Computed values

Task: estimate the the study of adsorption in HSE06+D4 (starting from r2SCAN's structures) result for the (110) surface of yttrium pyrogermanate (Y2Ge2O7) (C2/m, no. 12).
Answer: adsorption energy of OH by HSE06+D4 1.88 eV